crystal, symmetry, measured, method, B0 [GPa]
Ca2ScSbO6, P21/c, -, r2SCAN, 163
CdO (cadmium oxide), "P3m1, no. 156", "CdO (halite, Fm-3m): bulk modulus 148 GPa (static compression)", r2SCAN, 107
Ta2Pd, Fmmm, -, PET-MAD-S 1.6 (machine-learned potential), 189
Ni4Nb2O9, P-3c1, -, r²SCAN+U, 188